{"compound": "AsCdIn2P3Si", "space_group": "Cm", "method": "DFT-r2SCAN", "unit-cell volume [Å³]": 385.6, "number of formula units Z": 2, "volume per atom [Å³]": 24.10}